DFT results

Mg2GaAs in R-3m by DFT-r2SCAN → g(EF) 0.25 per eV per atom
KBa4Cl10 in C2/m by DFT-HSE06 → theoretical Eg^dir 2.09 eV
PrRh3C in Pm-3m, hole carriers by DFT-HSE06 → maximum S²σ/τ at 600 K 0.12 ×10¹⁰ W/(m K² s), maximum S²σ/τ at 900 K 1.6 ×10¹⁰ W/(m K² s)
NdCuS2 in P2_1/c, F on the S site, site 4e, (x, y, z) = (0.09, 0.73, 0.5), μ limit with the lowest defect E_form by r2SCAN with HSE06 band edges → midgap formation energy 1.41 eV
TaW2Mo in F-43m by DFT-r2SCAN → formation energy -0.1 eV/atom
Cu3Au-type ScIr3 by DFT-r2SCAN → average volume of scandium atoms by Bader partitioning 8.6 Å3, average volume of iridium atoms by Bader partitioning 17.2 Å3
VWIrPt in Pmmm by DFT-r2SCAN → average volume of vanadium atoms by Bader partitioning 9.1 Å3, average volume of tungsten atoms by Bader partitioning 13.9 Å3, average volume of iridium atoms by Bader partitioning 17.3 Å3, average volume of platinum atoms by Bader partitioning 17.4 Å3
SrIr2B2 in Fddd by HSE06 + SOC → Seebeck tensor component Saa at 300 K without doping -15 uV/K, Seebeck tensor component Saa at 600 K without doping -26 uV/K, Seebeck tensor component Saa at 900 K without doping -36 uV/K, Seebeck coefficient Sb of the undoped material at 300 K 10 uV/K, Seebeck coefficient Sb of the undoped material at 600 K 22 uV/K, Seebeck coefficient Sb of the undoped material at 900 K 33 uV/K
BaGeIrO6 in P312, 300 K by DFT-r2SCAN → force from third-order IFCs as % of that from second-order IFCs at classical thermal displacements 14, % of heat-carrying phonon scattering from 4ph processes 6, tunnelling contribution as a percentage of thermal conductivity 3
NdAuIn in P-62m, (0001) surface, ending in Nd3Au over Au2In3 by DFT-r2SCAN → vacuum work function 2.9 eV
V4C2AsS in P-6m2 by DFT-r2SCAN → magnetic moment per atom 0.0 μB/atom
Sc12Ir3Br16 in P-1 by r2SCAN+rVV10 → net spin magnetisation including spin-orbit coupling 0.67 μB per formula unit
ZnNiGe2O6 in P2_1/c by r2SCAN+U → electron density-of-states effective mass 0.33 mₑ, conduction band effective density of states Nc at 300 K 4.7e+18 cm⁻³, energy offset of the next same-spin conduction band 1.60 eV, effective mass of a hole (m*h) 4.0 mₑ, mh* (DOS) 5.8 mₑ, effective DOS Nv (T = 300 K) 3.5e+20 cm⁻³
RbEuSb in P4/nmm by r2SCAN+rVV10 → magnetic moment per atom 2.3 μB/atom
Na3LiCuTeO6 in C2 by DFT-r2SCAN → Te–O nearest-neighbor distance 1.91 Å, Cu–O nearest-neighbor distance 2.02 Å, Li–O nearest-neighbor distance 2.08 Å, Na–O nearest-neighbor distance 2.27 Å
Sr5Ge2Si in I4/mcm by DFT-r2SCAN → mean net atomic charge of Sr from Bader analysis 1.27 e, mean net atomic charge of Ge from Bader analysis -1.88 e, mean net atomic charge of Si from Bader analysis -2.58 e
NaGa(SO4)2 in C2/m by DFT-r2SCAN → gallium 4s occupation number per atom 0.5, occupied Ga 4s band centre relative to the VBM -8.61 eV, gallium 4p occupation number per atom 0.9, occupied Ga 4p band centre relative to the VBM -6.77 eV, sulfur 3p occupation number per atom 1.2, occupied S 3p band centre relative to the VBM -6.32 eV
MgHgZn2S4 in I-42m, hole carriers by HSE06 + SOC → peak relaxation-time-normalized power factor at 300 K with S at least 100 μV K⁻¹ in absolute value 16 ×10¹⁰ W/(m K² s)
α-selenium dioxide, O 1s XPS peak by DFT-HSE06 → core-electron binding energy (CEBE) measured from the VB top 527.75 eV
RbZnP in P-6m2 by DFT-PBEsol → K0 40 GPa
Ga2TeSe2 in I4_1md by r2SCAN+rVV10 → crystal density 4.98 g/cm³, formation energy with respect to competing phases -10 meV atom⁻¹, cohesion energy 3.38 eV/atom
KRhHCl6 in P1 by r2SCAN+rVV10 → H–Cl nearest-neighbor distance 1.40 Å, Rh–Cl nearest-neighbor distance 2.29 Å, K–Cl nearest-neighbor distance 3.10 Å
La3Pd2CuAl3 in P31m, Gd substituting for La, 1 in 9 by TASK → density of states within about 0.4 eV of the Fermi energy 0.444 states/eV per atom, spin polarization near EF 0.40 %, total magnetic moment per cell 7.259 μ_B, maximum spin magnetic moment on a single atom 6.863 μ_B
V4Mo3Ru2 in P-3m1, pressurized to 4 GPa by M06-SX → density of states within about 0.2 eV of the Fermi energy 0.346 states/eV per atom